DFT results

According to HSE06, Hf3ZrRh2 (P4mm) has a unit cell volume of 112.8 Å³, a number of atoms in the cell of 6 and a volume per atom of 18.80 Å³.

According to rSCAN, Rh has a unit cell volume (4 atoms) of 55.42 Å³ and a volume per atom of 13.86 Å³.

According to PBEsol, TaRe (P4/nmm) has a unit cell volume (Z = 2) of 63.92 Å³.

At the r2SCAN level, Pd2Al3Sn (Pn-3m) shows a unit cell volume of 220.5 Å³ and a number of atoms in the cell of 12.

At the r2SCAN+rVV10 level, rhombohedral MnP2S6 (R3) shows a unit cell volume (hexagonal axes, 27 atoms) of 563.2 Å³.

According to MACE-MPA-0 (machine-learned potential), hexagonal Fe2Sn (P6_3/mmc) has a unit cell volume of 88.64 Å³ and a number of formula units Z of 2.

According to r2SCAN, tetragonal CaLa2YRu (P4/mmm) has a unit cell volume (5 atoms) of 174.5 Å³.

At the PBEsol level, orthorhombic Ta2NbGe6 (C222) shows a unit cell volume (18 atoms) of 284.9 Å³.

At the PET-OMat-S (machine-learned potential) level, PtLi (Pm-3m) shows a unit cell volume (2 atoms) of 25.70 Å³.

According to r2SCAN, trigonal Ca7Ta32VO88 (P312) has a unit cell volume of 1642 Å³ and a number of formula units Z of 1.

According to PET-MAD-S 1.6 (machine-learned potential), rhombohedral Hf2InS (R3m) has a unit cell volume (hexagonal axes) of 237.2 Å³, a number of formula units Z of 3 and a volume per atom of 19.76 Å³.

According to PBEsol, orthorhombic InAl3P3Sb (Pmm2) has a unit cell volume of 188.8 Å³ and a number of formula units Z of 1.

At the r2SCAN level, Ag6TeO6 (R-3) shows a unit cell volume (hexagonal axes, Z = 3) of 557.4 Å³.

At the r2SCAN level, hexagonal TaB2 (P-6m2) shows a unit cell volume of 89.91 Å³ and a number of atoms in the cell of 9.

At the GFN1-xTB (tight binding) level, In4NPAs2 (P-4m2) shows a unit cell volume of 193.7 Å³ and a number of atoms in the cell of 8.

According to r2SCAN, monoclinic Y2CoSi2 (C2/m) has a unit cell volume of 377.8 Å³, a number of atoms in the cell of 20 and a volume per atom of 18.89 Å³.